Computed values

We ran r²SCAN on 3R-CuGaO2 and found that its cell volume V (hexagonal axes, 12 atoms) is 130.6 Å³.

We ran r2SCAN+rVV10 on KMgBO3 (C2/m) and found that its cell volume V (24 atoms) is 344.6 Å³ and its volume per atom is 14.36 Å³.